| Crystal | Symmetry | Functional | Calculated band gap [eV] |
|---|---|---|---|
| C10H8N2 | No. 14 | r2SCAN+D3(BJ) | 3.4 |